According to PET-OMat-S (machine-learned potential), Sn2S3Se (Imm2) has a unit-cell volume (24 atoms) of 603.6 Å³. At the HSE06 hybrid DFT level, tetragonal Ir₈W (I4/mmm) shows a unit-cell volume of 254.7 Å³, a number of formula units Z of 2 and a volume per atom of 14.15 Å³.